r2SCAN+rVV10 gives K2Bi2SnS6 (C2/m, #12) a calculated energy band gap of 1.50 eV.
r2SCAN+rVV10 gives CoN2Se2 (C2/m, #12) a Co-3d N(E_F) per eV per Co atom of 1.00, a N-2p N(E_F) per eV per N atom of 0.003 and a Se-4p N(E_F) per eV per Se atom of 0.48.